| formula | symmetry | method | unit cell volume (Z = 4) [Å³] |
|---|---|---|---|
| Ge1 Ir1 Ti1 | F-43m | PBEsol+SOC | 205.3 |